Simulation summary

(010) GaZnCuSe<sub>3</sub> surface (Cm, #8), top layer GaZnCuSe3, then GaZnCuSe3
functional: r²SCAN
shift of the outer Cu atoms toward the vacuum, relative to the slab midplane: -0.55 angstrom
shift of the outer Zn atoms toward the vacuum, relative to the slab midplane: -0.52 angstrom
shift of the outer Ga atoms toward the vacuum, relative to the slab midplane: -0.53 angstrom